Calculated properties

Q: What does LAK give for IrGe (space group Pnma)?
A: The reflectance at 589 nm is 42.31 %, the extinction coefficient at 589 nm is 1.966, the refractive index at 193 nm is 2.322 and the extinction coefficient at 193 nm is 2.536.

Task: estimate the mTASK result for Nb6CoRh (space group Pm-3).
Answer: reflectance at 589 nm 67.16 %, refractive index at 589 nm 3.850, extinction coefficient at 589 nm 4.835, refractive index at 193 nm 1.674 and extinction coefficient at 193 nm 2.840

Q: What does r2SCAN+D3(BJ) give for arsenic trisulfide (space group P21/m) (on the lattice of Sb2S3)?
A: The reflectance at 589 nm is 54.79 %, the refractive index at 589 nm is 3.412, the extinction coefficient at 589 nm is 3.275, the refractive index at 193 nm is 1.185 and the extinction coefficient at 193 nm is 1.665.
In experiments on unstrained As2S3 (amorphous), the refractive index is 2.41 (infrared glass).

Q: What does GGA-PBEsol give for La2Li3AlSn4 (space group P-4m2) (on the lattice of La2Ag3AlSn4)?
A: The reflectance at 589 nm is 54.71 %, the refractive index at 589 nm is 4.031, the extinction coefficient at 589 nm is 3.208, the refractive index at 193 nm is 0.718 and the extinction coefficient at 193 nm is 1.970.

Q: What does GGA-PBEsol give for NbZr2TiN2 (space group Amm2)?
A: The reflectance at 589 nm is 51.73 %, the refractive index at 589 nm is 3.357, the extinction coefficient at 589 nm is 2.972, the refractive index at 193 nm is 1.762 and the extinction coefficient at 193 nm is 2.211.

Q: What does GGA-PBEsol give for Cu3AsS4 (space group Amm2) (remark: doubtful: it relaxed to a cell whose proportions differ from the given one's by over 8%)?
A: The reflectance at 589 nm is 32.54 %, the refractive index at 589 nm is 2.265, the extinction coefficient at 589 nm is 1.664, the refractive index at 193 nm is 2.085 and the extinction coefficient at 193 nm is 1.887.
In experiments on Cu3AsS4 (enargite, Pmn21), the refractive index is 2.82 (least principal value).